At the r²SCAN level, Li2IrCuH6 in P-3m1 shows a volume of the conventional unit cell of 96.90 Å³ and a number of formula units Z of 1.
At the PET-OMat-S (machine-learned potential) level, Cd3ZnS4 in P-43m shows a volume of the conventional unit cell of 196.3 Å³ and a number of formula units Z of 1.
At the rev-vdW-DF2 level, Bi4P2Se3 in P-3m1 shows a volume of the conventional unit cell of 244.3 Å³, a number of formula units Z of 1 and a volume per atom of 27.15 Å³.
At the HSE06 level, tetragonal ordered Mg0.5Cd0.5S in #122 shows a volume of the conventional unit cell (16 atoms) of 383.8 Å³.
According to r²SCAN, tetragonal BaPdCuGa2 in #129 has a volume of the conventional unit cell (Z = 2) of 212.1 Å³ and a volume per atom of 21.21 Å³.
At the PET-OMAD-S (machine-learned potential) level, Pd4CuAu in C2/m shows a volume of the conventional unit cell of 173.5 Å³ and a number of atoms in the cell of 12.
According to r²SCAN, orthorhombic ZnGaPS in #31 has a volume of the conventional unit cell (8 atoms) of 159.8 Å³.
According to r²SCAN, hexagonal Y3B2 in #187 has a volume of the conventional unit cell of 100.2 Å³ and a number of atoms in the cell of 5.
According to PBEsol, tetragonal ZrTi2N3 in #139 has a volume of the conventional unit cell (12 atoms) of 123.2 Å³.
According to PBE, Ge2Ga2Te5 in Cm has a volume of the conventional unit cell of 521.5 Å³ and a number of atoms in the cell of 18.
At the HSE06 level, Y2MgSe4 spinel shows a volume of the conventional unit cell (56 atoms) of 1573 Å³.
At the r²SCAN+rVV10 level, orthorhombic Ca5CAs2 in #26 shows a volume of the conventional unit cell (32 atoms) of 800.0 Å³ and a volume per atom of 25.00 Å³.